Calculated properties

RbKPdAs₂ (space group No. 63) by HSEsol -> total magnetization per formula unit 0.00 μ_B
MnFe₃ (space group No. 65) by AM05 (remark: another spin order may be lower) -> total magnetization per formula unit 7.19 μ_B
La₂Zn₂O₅ (space group No. 9) by DFT-r2SCAN -> total magnetization per formula unit 0.00 μ_B
Gd₂HgS₄ (space group No. 227) by DFT-r2SCAN (remark: the magnetic order is undecided) -> total magnetization per formula unit 0.00 μ_B
ZnNiO2 (space group Pmmm) by TASK -> total magnetization per formula unit 0.00 μ_B
FeAlGe (space group No. 62) by DFT-r2SCAN (remark: another spin order may be lower) -> total magnetization per formula unit 1.00 μ_B
Fe₃CoPdNi (space group No. 38) by r2SCAN+rVV10 (remark: another spin order may be lower) -> total magnetization per formula unit 11.01 μ_B
Cs₂MoF₅ (space group No. 123) by HISS (remark: not the ground state) -> total magnetization per formula unit 3.00 μ_B